{"compound": "Y₂Mg₃Cu", "space_group": "R3̄m, no. 166", "method": "DFT (r2SCAN)", "electric field gradient Vzz at Y [×10²¹ V/m²]": -1.18, "asymmetry parameter η of the Y EFG tensor": 0.00, "electric field gradient Vzz at Mg [×10²¹ V/m²]": 0.72, "asymmetry parameter η of the Mg EFG tensor": 0.17, "absolute value of eQV_zz/h at the magnesium nucleus [MHz]": 3.47, "position of the highest-frequency peak in the magnesium NQR spectrum [MHz]": 1.04}
{"compound": "C₁₁H₁₄O₃", "space_group": "P1, no. 1", "method": "hybrid DFT (HSE06)", "calculated electronic band gap [eV]": 5.68}
{"compound": "PSe", "space_group": "C2/m, no. 12", "method": "r²SCAN+rVV10 shifted to the HSE06 gap", "refractive index extrapolated to infinite wavelength": 2.66, "electronic part of the relative permittivity (εel)": 7.08, "589 nm refractive index": 2.94, "static electronic birefringence": 0.675, "birefringence (λ = 589 nm)": 0.767, "photon energy at which the direct absorption coefficient reaches 1 μm⁻¹ [eV]": 2.31}
{"compound": "YAg₄Al₂", "space_group": "I4/mmm, no. 139", "method": "DFT (r2SCAN)", "formation enthalpy [eV/atom]": -0.25}
{"compound": "NiPtBi₂", "space_group": "P3̄m1, no. 164", "method": "r²SCAN-L", "volume [Å³ per atom]": 21.6}
{"compound": "In3AlN4", "space_group": "P3m1", "system": "Zn substituting for In (site 1 of 6), 1 in 18", "method": "HSEsol", "remark": "doubtful: a missing or small moment may come from starting with too little spin, or none", "calculated maximum gap around the Fermi energy [eV]": 0.799, "calculated HOMO-LUMO energy gap ΔEHL [eV]": 0.000, "net spin magnetic moment per cell [μB]": 0.000, "largest local spin magnetic moment μ_spin [μB]": 0.000}
{"compound": "Ga5P2As2Sb", "space_group": "C2", "method": "DFT-PBEsol", "compression modulus [GPa]": 71}
{"compound": "IrAsSe", "space_group": "Pbca", "method": "DFT (r2SCAN)", "mean atoms-in-molecules (AIM) charge on Ir [e]": -0.05, "mean atoms-in-molecules (AIM) charge on As [e]": 0.30, "mean atoms-in-molecules (AIM) charge on Se [e]": -0.25}
{"compound": "K₃Sr₂AmO₆", "space_group": "C2/m, no. 12", "method": "DFT (r2SCAN)", "local magnetic moment on Am [μB]": 4.08}
{"compound": "Tl₂TmInBr₆", "space_group": "R3, no. 146", "method": "r²SCAN+rVV10", "formation enthalpy [eV/atom]": -1.35}
{"compound": "Rh4Cu5", "space_group": "I4/mmm", "system": "Al substituting for Cu (next to 4 Cu and 8 Rh), 1 in 15", "method": "N12", "remark": "doubtful: it includes the strain energy of another functional's geometry", "substitution energy E_sub [eV]": -1.71}
{"compound": "rutile TiO₂", "space_group": "P4₂/mnm, no. 136", "system": "V_Ti-Nb_Ti complex", "method": "hybrid DFT (HSE06)", "remark": "sensitive to the host's soft mode; the host may rearrange around Nb_Ti–v_Ti(0)", "metastable (-/0) defect level above the top of the valence band [eV]": 1.25, "metastable (-/0) defect level below the bottom of the conduction band [eV]": 2.13}
{"compound": "MgMnVF₆", "space_group": "P4₂nm, no. 102", "method": "r²SCAN+U", "magnetic polarization J [T]": 0.21}
{"compound": "Ni₂₁InB₂₀", "space_group": "Pm3̄m, no. 221", "method": "DFT (r2SCAN)", "B–B nearest-neighbor distance [Å]": 1.75, "dNN(Ni–B) [Å]": 2.00, "dNN(Ni–In) [Å]": 2.92}
{"compound": "TlCoZrSe₃", "space_group": "P2₁/m, no. 11", "method": "r²SCAN+rVV10 shifted to the HSE06 gap", "calculated E_onset − Eg [eV]": 0.15, "photon energy at which the direct absorption coefficient reaches 10 μm⁻¹ [eV]": 1.71, "direct contribution to the absorption coefficient at 589 nm [per μm]": 14, "maximum theoretical PV efficiency for a 0.5-micrometer-thick absorber (direct absorption only) [%]": 27.8}
{"compound": "CrPd6Al", "space_group": "Cmmm", "method": "DFT (r2SCAN)", "plasma energy [eV]": 3.24, "√⟨v_F²⟩ [×10⁵ m/s]": 2.98, "ρ0 × λ [×10⁻¹⁶ Ω m²]": 16.0, "minimum plasma frequency [eV]": 2.62, "Drude plasma energy (maximum over directions) [eV]": 3.95, "best-axis ρλ [×10⁻¹⁶ Ω m²]": 11.2}
{"compound": "GaAl₅PAs₅", "space_group": "P3m1, no. 156", "system": "+2.4% biaxial strain in the (0001) plane", "method": "DFT (r2SCAN)", "lowest q = 0 optical phonon frequency ν_opt (minus sign if imaginary) [cm⁻¹]": 45.55, "relative permittivity εr (electronic contribution, averaged over directions)": 8.683, "long-wavelength refractive index n∞ averaged over polarisation directions": 2.947}
{"compound": "double perovskite Sr₂YSbO₆", "system": "F_O, site 4e at 0.19 0.02 0.27", "method": "hybrid DFT (HSE06)", "(-/+) defect level above the top of the valence band [eV]": 4.26, "(-/+) defect level below the bottom of the conduction band [eV]": 1.51}
{"compound": "C7H11ClCuN2O", "space_group": "P-1", "method": "r²SCAN+rVV10 shifted to the HSE06 gap", "refractive index extrapolated to infinite wavelength": 1.71, "electronic part of the relative permittivity (εel)": 2.91, "589 nm refractive index": 1.74, "static electronic birefringence": 0.203, "birefringence (λ = 589 nm)": 0.234, "νd": 26}
{"compound": "PbTaF₇", "space_group": "P2₁/m, no. 11", "method": "DFT (r2SCAN)", "lattice vibrational free energy at 50 K [meV atom⁻¹]": 50, "lattice vibrational free energy at 100 K [meV atom⁻¹]": 46, "lattice vibrational free energy at 200 K [meV atom⁻¹]": 30, "lattice vibrational free energy at 298 K [meV atom⁻¹]": 5, "lattice vibrational free energy at 600 K [meV atom⁻¹]": -109, "lattice vibrational free energy at 1000 K [meV atom⁻¹]": -318}
{"compound": "AmBr₂", "space_group": "Pnma, no. 62", "method": "r²SCAN+rVV10 shifted to the HSE06 gap", "refractive index extrapolated to infinite wavelength": 2.07, "electronic part of the relative permittivity (εel)": 4.27, "589 nm refractive index": 2.25, "static electronic birefringence": 0.043, "birefringence (λ = 589 nm)": 0.106, "photon energy at which the direct absorption coefficient reaches 1 μm⁻¹ [eV]": 2.49}
{"compound": "Pb2Ga2O5", "space_group": "Ima2", "method": "TM", "direction-averaged hole mass mh (harmonic mean) [m0]": 0.669}
{"compound": "non-crystalline Hf-Zr-O (cation ratio Hf:Zr = 90:10)", "method": "r²SCAN+rVV10", "remark": "a learned potential made the glass", "mass density (ρ) [g cm⁻³]": 9.16}
{"compound": "Ca₆Al₃Si₈N₁₈", "space_group": "P1, no. 1", "method": "DFT (r2SCAN)", "effective electron mass at 12° to the [11̄0] direction [m0]": 3.1, "electron effective mass me* at 13° from c [m0]": 12, "effective electron mass at 17° to the [111̄] direction [m0]": 25}